First-principles data

We ran DFT (r2SCAN) on orthorhombic Ca2Pd8As (Amm2, #38) and found that its unsigned quadrupole coupling constant (QCC) of As is 54.1 MHz and its highest-frequency As NQR line is 28.9 MHz.

When I-4 Ni3P(110) on P-3m1 BaMg2Bi2(0001) is calculated with r²SCAN+rVV10 (remark: this method failed a lab check: work of separation), the work of separation (WoS) is 1.47 J m-2.